Al$_{2}$Ag$_{4}$Mg [I4/mmm, tetragonal] by r2SCAN meta-GGA -> mean Bader charge (Mg) 1.56 e, mean Bader charge (Ag) -0.94 e, mean Bader charge (Al) 1.11 e
MoTaBa$_{2}$O$_{6}$ [Fm-3m, cubic] by r2SCAN+U -> mean Bader charge (Ba) 1.59 e, mean Bader charge (Ta) 2.95 e, mean Bader charge (Mo) 2.00 e, mean Bader charge (O) -1.35 e
PbSr$_{2}$I$_{6}$ [C2/m, monoclinic] by r2SCAN+rVV10 -> mean Bader charge (Sr) 1.54 e, mean Bader charge (Pb) 1.01 e, mean Bader charge (I) -0.68 e
RhYO$_{3}$ [Pnma, orthorhombic] by r2SCAN meta-GGA -> mean Bader charge (Y) 2.24 e, mean Bader charge (Rh) 1.30 e, mean Bader charge (O) -1.18 e
Ir$_{3}$MgBa$_{4}$O$_{12}$ [R-3m, rhombohedral] by r2SCAN meta-GGA -> mean Bader charge (Ba) 1.62 e, mean Bader charge (Mg) 1.78 e, mean Bader charge (Ir) 1.80 e, mean Bader charge (O) -1.14 e
Ag$_{2}$RbPO$_{4}$ [I-42m, tetragonal] by r2SCAN meta-GGA -> mean Bader charge (Rb) 0.84 e, mean Bader charge (Ag) 0.66 e, mean Bader charge (P) 3.84 e, mean Bader charge (O) -1.50 e
Rh$_{4}$LaB$_{4}$ [P4$_{2}$/n, tetragonal] by r2SCAN meta-GGA -> mean Bader charge (La) 1.68 e, mean Bader charge (Rh) -0.37 e, mean Bader charge (B) -0.05 e
In$_{6}$Rh$_{4}$Ca [I-42m, tetragonal] by r2SCAN meta-GGA -> mean Bader charge (Ca) 1.41 e, mean Bader charge (Rh) -0.91 e, mean Bader charge (In) 0.37 e
Zn$_{3}$SrBa$_{2}$F$_{12}$ [R-3m, rhombohedral] by r2SCAN meta-GGA -> mean Bader charge (Ba) 1.74 e, mean Bader charge (Sr) 1.74 e, mean Bader charge (Zn) 1.51 e, mean Bader charge (F) -0.81 e
Ni$_{2}$Sr$_{3}$As$_{4}$ [C2/m, monoclinic] by r2SCAN meta-GGA -> mean Bader charge (Sr) 1.40 e, mean Bader charge (Ni) -0.32 e, mean Bader charge (As) -0.89 e
Zn$_{2}$BiCsBr$_{8}$ [R-3, rhombohedral] by r2SCAN+rVV10 -> mean Bader charge (Cs) 0.87 e, mean Bader charge (Bi) 1.55 e, mean Bader charge (Zn) 1.02 e, mean Bader charge (Br) -0.56 e
In$_{2}$Pd$_{3}$Sc [P4/mmm, tetragonal] by r2SCAN meta-GGA -> mean Bader charge (Sc) 1.64 e, mean Bader charge (Pd) -0.90 e, mean Bader charge (In) 0.53 e
Pd$_{9}$TiSc$_{2}$ [P4/mmm, tetragonal] by r2SCAN meta-GGA -> mean Bader charge (Sc) 1.66 e, mean Bader charge (Ti) 1.59 e, mean Bader charge (Pd) -0.54 e
SrBaLi$_{2}$AsP [P3m1, trigonal] by r2SCAN meta-GGA -> mean Bader charge (Li) 0.85 e, mean Bader charge (Ba) 1.29 e, mean Bader charge (Sr) 1.40 e, mean Bader charge (As) -2.19 e, mean Bader charge (P) -2.21 e
CrCs$_{5}$Cl$_{8}$ [Cmmm, orthorhombic] by r2SCAN+U+rVV10 -> mean Bader charge (Cs) 0.87 e, mean Bader charge (Cr) 1.69 e, mean Bader charge (Cl) -0.75 e
C17H8F3N5 [P-1] by r2SCAN+rVV10 -> mean Bader charge (C) 0.38 e, mean Bader charge (H) 0.10 e, mean Bader charge (N) -1.05 e, mean Bader charge (F) -0.67 e
Mo$_{2}$WSe$_{2}$S$_{4}$ [P3m1, trigonal] by r2SCAN+rVV10 -> mean Bader charge (W) 1.47 e, mean Bader charge (Mo) 1.18 e, mean Bader charge (Se) -0.50 e, mean Bader charge (S) -0.70 e
Al$_{3}$Ga$_{2}$Ca$_{2}$Ba [P6$_{3}$/mmc, hexagonal] by r2SCAN meta-GGA -> mean Bader charge (Ba) 1.15 e, mean Bader charge (Ca) 1.31 e, mean Bader charge (Ga) -1.76 e, mean Bader charge (Al) -0.08 e
Na$_{3}$Cs$_{2}$H$_{5}$ [C2/m, monoclinic] by r2SCAN meta-GGA -> mean Bader charge (Cs) 0.75 e, mean Bader charge (Na) 0.82 e, mean Bader charge (H) -0.79 e
Ba4PuN5 [I4] by r2SCAN meta-GGA -> mean Bader charge (Ba) 1.35 e, mean Bader charge (Pu) 2.13 e, mean Bader charge (N) -1.51 e
In$_{3}$Pd$_{4}$La [R-3m, rhombohedral] by r2SCAN meta-GGA -> mean Bader charge (La) 1.60 e, mean Bader charge (Pd) -0.77 e, mean Bader charge (In) 0.50 e
Pd$_{3}$MnMg$_{2}$ [C2/m, monoclinic] by r2SCAN meta-GGA -> mean Bader charge (Mg) 1.58 e, mean Bader charge (Mn) 0.73 e, mean Bader charge (Pd) -1.30 e
PtPdHfMg [F-43m, cubic] by r2SCAN meta-GGA -> mean Bader charge (Mg) 1.60 e, mean Bader charge (Hf) 1.81 e, mean Bader charge (Pd) -1.30 e, mean Bader charge (Pt) -2.11 e
Sn$_{2}$Sr$_{6}$NF [Fm-3m, cubic] by r2SCAN+rVV10 -> mean Bader charge (Sr) 1.32 e, mean Bader charge (Sn) -2.48 e, mean Bader charge (N) -2.00 e, mean Bader charge (F) -0.92 e
In$_{6}$Rh$_{4}$La [I-42m, tetragonal] by r2SCAN meta-GGA -> mean Bader charge (La) 1.48 e, mean Bader charge (Rh) -0.91 e, mean Bader charge (In) 0.36 e
Bi$_{3}$GaK$_{6}$ [P2$_{1}$/m, monoclinic] by r2SCAN+rVV10 -> mean Bader charge (K) 0.73 e, mean Bader charge (Ga) 0.05 e, mean Bader charge (Bi) -1.47 e
Fe$_{17}$Dy$_{2}$C$_{3}$ [R-3m, rhombohedral] by r2SCAN meta-GGA -> mean Bader charge (Dy) 1.68 e, mean Bader charge (Fe) 0.05 e, mean Bader charge (C) -1.42 e
Ir$_{2}$MgGe$_{2}$ [P4/nmm, tetragonal] by r2SCAN meta-GGA -> mean Bader charge (Mg) 1.65 e, mean Bader charge (Ir) -1.23 e, mean Bader charge (Ge) 0.40 e
AlAu$_{4}$Ca [Cmcm, orthorhombic] by r2SCAN meta-GGA -> mean Bader charge (Ca) 1.46 e, mean Bader charge (Au) -0.84 e, mean Bader charge (Al) 1.91 e
Ba$_{6}$SbP$_{3}$ [P2$_{1}$/m, monoclinic] by r2SCAN+rVV10 -> mean Bader charge (Ba) 1.28 e, mean Bader charge (Sb) -1.89 e, mean Bader charge (P) -1.92 e
Sn$_{2}$La$_{3}$Ge$_{2}$ [Immm, orthorhombic] by r2SCAN meta-GGA -> mean Bader charge (La) 1.34 e, mean Bader charge (Sn) -1.02 e, mean Bader charge (Ge) -0.99 e
Al$_{3}$CuV$_{12}$ [Pmmm, orthorhombic] by r2SCAN meta-GGA -> mean Bader charge (V) 0.22 e, mean Bader charge (Cu) -1.32 e, mean Bader charge (Al) -0.45 e